* tetragonal ordered Hg₀.₄Cd₀.₆Se₀.₂S₀.₈ [I4̄m2], Bi_S: the study of a defect (r2SCAN+rVV10, along one configuration coordinate) full width at half maximum of the defect emission at 300 K 0.29 eV, defect Huang-Rhys factor S 19.1
* tetragonal ordered Mg₀.₅Cd₀.₅Se [P4̄m2], Cu_Cd: the study of a defect (r2SCAN+rVV10, along one configuration coordinate) full width at half maximum of the defect emission at 300 K 0.25 eV, defect Huang-Rhys factor S 7.5
* monoclinic V₂O₅ [C2/m], Ti_V: the study of a defect (r2SCAN+rVV10, along one configuration coordinate) full width at half maximum of the defect emission at 300 K 0.73 eV, defect Huang-Rhys factor S 14.3